Simulation summary

Within r2SCAN meta-GGA, hexagonal YPdIn (space group P-62m, #189) is found to have an electrons per atom (filled shells, In 5p) of 2.3 and a band centre from the Fermi level (filled shells, In 5p) of -2.31 eV.
Within r2SCAN meta-GGA, tetragonal Al2CO (space group P-4m2, #115) is found to have a computed least direct gap of 1.79 eV.
Within PET-OMAD-S (machine-learned potential), BaSrHgGe (space group F-43m) is found to have a lowest optical phonon at the zone centre (negative if imaginary) of 50.53 cm⁻¹.
tetragonal In3Ga2P5 (space group I-4m2, #119) was studied in HSE06 hybrid DFT, where its computed band gap equals 1.67 eV.
Within PBEsol+DMFT, orthorhombic Ba2CuO3 (space group Immm, #71) (uniaxial ε_[010] = +2.4%, ε_⊥ = 0) is found to have a largest lasting moment of a d shell in the paramagnet of 0.046 μB, a largest instantaneous moment of a d shell of 0.668 μB and a mass enhancement of the quasiparticles of 1.150.
Rb2Ce2NpS6 (space group C2/m) was studied in r2SCAN+rVV10, where its nearest neighbours (Np–S) equals 2.71 Å, its nearest neighbours (Ce–S) equals 2.84 Å and its nearest neighbours (Rb–S) equals 3.35 Å.
Within r2SCAN+rVV10, monoclinic KTlPu2Cl8 (space group P2/m, #10) is found to have a hole mass (along b) of 5.0 m_e, a hole mass (at 10° from a) of 8.5 m_e and a hole mass (at 10° from the normal to the ab plane) of 38 m_e.
VRuAs (space group F-43m) was studied in r2SCAN meta-GGA, where its electronic permittivity equals 25.4, its ionic permittivity equals 19.5, its refractive index equals 5.04, its birefringence equals 0.000, its reflectance below the gap equals 0.448 and its electronic polarisability equals 10.1 Å³ per formula unit.
Within r2SCAN meta-GGA, rhombohedral LuCo3 (space group R-3m, #166) is found to have a cohesive energy of 4.79 eV/atom and a density of 10.42 g/cm³.
Zr5TiN6 (space group C2/m) was studied in r2SCAN meta-GGA, where its shear modulus equals 159 GPa and its Young's modulus equals 398 GPa.
The (101) surface of K2MnF4 (space group I4/mmm) (ending in half a plane of F over K) was studied in r2SCAN+U, where its surface energy equals 0.43 J/m².
Within r2SCAN+U, tetragonal CaCuF4 (space group I4/mcm, #140) is found to have a density of 4.00 g/cm³ and an energy above competing phases of -13 meV/atom.